HSE06 run on SnSi₂O₅ (Pnna, #52) finished: cell volume per atom = 14.0 Å^3/atom